[HSE06] (011)-oriented orthorhombic AuGdBaSe3 surface (Cmcm), terminated by Au over Se, from the bulk band edges: CBM depth below vacuum = 3.67 eV
[r²SCAN] (101)-oriented tetragonal ZnMgCuF6 surface (P42nm), terminated by F over Zn, F and F, from the bulk band edges: CBM depth below vacuum = 5.67 eV
[HSE06] (001)-oriented orthorhombic Sn2Mg6Ge surface (Immm), terminated by Mg2Sn over Mg2Ge, from the bulk band edges: CBM depth below vacuum = 3.71 eV
[HSE06] (2-1-14)-oriented trigonal VAlInF6 surface (P312), terminated by F over InAlVF4, from the bulk band edges: CBM depth below vacuum = 2.12 eV
[GGA-PBEsol] Pt3S2Se4, two-dimensional structure: CBM depth below vacuum = 4.39 eV
[r2SCAN+rVV10] (011)-oriented orthorhombic CuGd2RbSe4 surface (Cmcm), terminated by Se over Rb and Gd, from the bulk band edges: CBM depth below vacuum = 2.90 eV
[LDA] (11-20)-oriented rhombohedral ordered Sn0.25Ge0.75S0.5Se0.5 surface (R3m), 5.9 Å thick layer: CBM depth below vacuum = 4.18 eV
[r2SCAN+U] (001)-oriented monoclinic MnSe2O5 surface (C2/c), terminated by Se over O, from the bulk band edges: CBM depth below vacuum = 3.00 eV